r2SCAN run on Na2BiNbO6 (R3), (10-11) surface (remark: perhaps lowered by a distortion) finished: surface energy σ = 0.82 J/m²
r2SCAN+U run on orthorhombic BaLaMnO4 (Pnma) finished: size of the La NMR quadrupolar coupling C_Q = 48.5 MHz, max. NQR freq. (La) = 10.4 MHz, principal EFG component V_zz at the Mn site = -3.56 ×10²¹ V/m², η_Q(Mn) = 0.30, size of the Mn NMR quadrupolar coupling C_Q = 28.4 MHz, max. NQR freq. (Mn) = 8.38 MHz
r2SCAN run on tetragonal Tb2Re3Si5 (P4/mnc) finished: formation energy from the elements = -0.64 eV per atom
HSE06 run on triclinic ordered Hf0.875Ti0.125O2 (P-1) finished: calculated band gap with SOC = 4.57 eV
Stillinger-Weber (force field) run on Zn4SSeTe2 (I-42m) finished: modulus of rigidity (Hill average) = 32.87 GPa, isotropic Young's modulus in the Voigt–Reuss–Hill (VRH) scheme = 87.00 GPa, elastic modulus C11 = 121.9 GPa, elastic modulus C12 = 73.30 GPa, elastic modulus C13 = 62.66 GPa, elastic modulus C33 = 103.7 GPa
r2SCAN run on rhombohedral Mn3CrS6 (R-3), (0001) facet, terminated by a half-occupied layer of Cr over 3 S finished: isotropic surface stress f (tensile positive) = 0.3 N/m
r2SCAN+rVV10 run on amorphous Si53Y30Al17 oxide (remark: a learned potential made the glass) finished: Cahill–Pohl κ_min at 300 K = 1.1 W m⁻¹ K⁻¹, high-temperature amorphous limit of thermal conductivity (Cahill–Pohl) = 1.2 W m⁻¹ K⁻¹, longitudinal wave velocity = 5.94 km/s, transverse sound velocity v_t = 3.26 km/s
r2SCAN run on orthorhombic ScPdAg (Cmcm) finished: number of 3d electrons per scandium atom in filled states = 1.8, occupied Sc 3d band center relative to the Fermi level = -2.40 eV, number of 4d electrons per palladium atom in filled states = 9.3, occupied Pd 4d band center relative to the Fermi level = -3.48 eV, number of 4d electrons per silver atom in filled states = 9.8, occupied Ag 4d band center relative to the Fermi level = -5.29 eV
r2SCAN run on monoclinic La8NiRh2C (P2/m) finished: product of resistivity and electron mean free path along the least favourable axis = 43.1 ×10⁻¹⁶ Ω m²
r2SCAN+U run on monoclinic CuSeO4 (C2/c) finished: saturation magnetisation μ_0M_s = 0.14 T
r2SCAN+rVV10 run on LiZnN (110) (F-43m)/InP (110) (F-43m) finished: ideal work of separation (W_sep) = 0.971 J/m², closest atomic contact across the interface = 1.75 Å, dipole-induced potential shift at the interface = -1.47 eV
r2SCAN-L run on ZrNbCN (Pmma) (remark: doubtful: it includes the strain energy of another functional's geometry) finished: formation energy from the elements = -1.16 eV per atom
r2SCAN run on tetragonal Y2MgSn (P4/mmm) finished: formation energy from the elements = -0.50 eV per atom
r2SCAN run on tetragonal Ba2Pt4CuSn3 (P-4m2) finished: reflectivity (450 nm) = 43 %, reflectivity (550 nm) = 54 %, reflectivity (633 nm) = 55 %, reflectivity (650 nm) = 55 %
r2SCAN+rVV10 run on monoclinic CaYIn2Te4 (P2/m) finished: interband ε_2 at 0.5 eV = 5.9, interband ε_2 at 0.75 eV = 3.8, interband ε_2 at 1 eV = 1.8, interband ε_2 at 1.25 eV = 2.7, interband ε_2 at 1.5 eV = 6.4, interband ε_2 at 2 eV = 5.4
HSE06 run on β-AgVO3 (Cm), Fe-for-vanadium substitution, site 2a: 0.42 0 0.64 (remark: further charges may be stable) finished: acceptor ionization energy (0/1−) = 0.71 eV, (0/1−) level's depth below the conduction band minimum = 2.14 eV, (1−/2−) level relative to the valence band maximum = 1.52 eV, (1−/2−) level's depth below the conduction band minimum = 1.33 eV, (2−/3−) level relative to the valence band maximum = 2.23 eV, (2−/3−) level's depth below the conduction band minimum = 0.62 eV
r2SCAN+U shifted to the HSE06 gap run on huntite-type YFe3(BO3)4 (R32) finished: lowest photon energy with direct absorption coefficient α_dir ≥ 1 μm⁻¹ = 3.90 eV, calculated absorption onset energy minus bandgap = 0.11 eV, lowest photon energy with direct absorption coefficient α_dir ≥ 10 μm⁻¹ = 4.19 eV, α_dir(589 nm) = 0.00 per μm, ideal PCE at 0.5 μm absorber thickness (direct transitions only) = 0.1 %
r2SCAN run on triclinic CrPd6Pt2 (P-1) finished: elastic stiffness C24 = 8.9 GPa, elastic stiffness C25 = -3.8 GPa, elastic stiffness C26 = 18.8 GPa, elastic stiffness C34 = -16.7 GPa, elastic stiffness C35 = -6.6 GPa, elastic stiffness C36 = -14.4 GPa
r2SCAN + spin-orbit coupling run on rhombohedral HgCd2O3 (R-3m) (remark: The undoped crystal's own electrons and holes change the coefficient by 10 μV/K or more up to 10¹⁹ per cm³ at 600 K and up to 10²⁰ at 900 K, and the second set's often at heavier doping and lower temperature too. Those values, of which some even have their sign reversed, hang on the gap, and on giving electrons and holes the same relaxation time. r2SCAN usually makes a gap too narrow. HSE06 gives these bands a gap of 1.35 eV) finished: S (undoped, 300 K) = -445 uV/K, S (undoped, 600 K) = -198 uV/K, S (undoped, 900 K) = -128 uV/K
r2SCAN run on selenospinel CuRh2Se4, (100) plane strained biaxially by -2.25%, remaining dimensions unchanged finished: DOS within ~0.4 eV of E_F = 0.421 states/eV per atom, strain energy E_s = 14.96 meV/atom, mean in-plane stress (negative in compression) = -5.591 GPa
r2SCAN run on rhombohedral Sc4Hf8Ta4C15 (R-3m) finished: formation energy from the elements = -0.95 eV per atom
r2SCAN+rVV10 run on Cs2Li2TiS4 (P42/mcm) finished: closest Ti–S contact distance = 2.26 Å, closest Li–S contact distance = 2.47 Å, closest Cs–S contact distance = 3.63 Å
r2SCAN run on tetragonal Ti2CrPtN (P4/mmm) finished: closest Cr–N contact distance = 1.96 Å, closest Ti–N contact distance = 2.04 Å, closest Ti–Pt contact distance = 2.83 Å
r2SCAN run on tetragonal PtAuIn4 (P4/mmm) finished: formation energy from the elements = -0.47 eV per atom
r2SCAN+rVV10 run on Ru (0001)/LaOBr (001) stack finished: equilibrium interface separation d_eq = 2.61 Å
mBJ run on CsKI2O6 (Pm) finished: calculated band gap = 3.91 eV
r2SCAN+rVV10 with HSE06 band edges run on C12H12CaN2O8 (P21/c), C vacancy, site 4e at 0.28 0.58 0.06 finished: ZPL for capture of a valence-band hole (initial charge state -1) = 2.51 eV, d_FC (hole capture, initial charge state -1) = 0.55 eV, ⟨ħω⟩ (h⁺ capture, initial q = -1) = 152 meV, classical activation energy for non-radiative capture of a hole by the defect with charge -1 = 1.74 eV, vertical emission energy for radiative hole capture by the -1 state = 1.96 eV, FWHM at 300 K of the luminescence from hole capture by a centre of charge -1 = 0.68 eV
r2SCAN run on tetragonal La6ZnGe (I4/mmm) finished: ε_1 at 633 nm = -9.9, imaginary part of the dielectric function at 633 nm = 25
r2SCAN+rVV10 run on SrPb4Se5 (R-3m) finished: highest principal lattice thermal conductivity (LTC) at 300 K from an r2SCAN phonon BTE calculation = 1.01 W m⁻¹ K⁻¹
r2SCAN run on orthorhombic WCrNi (Imma), (010) biaxial strain, ε = -2% finished: first-shell Cr bond distance (max.) = 2.352 Å, strain perpendicular to the (010) plane = 2.199 %
OFR2 run on tetragonal VRe7 (P4/mmm), cell parameters taken from VW7 finished: calculated band gap = 0.00 eV
PBEsol run on cubic Ca3Ir4Sn4 (I-43m) finished: formation energy from the elements = -0.48 eV per atom